Calculated properties

crystal  symmetry  system  theory  migration barrier Em in the [0 1 0] direction [eV]
gallium oxide  C2/m  Cu_{i} migration, β-phase, doubly positive, unpaired electrons: 1  HSE06  0.29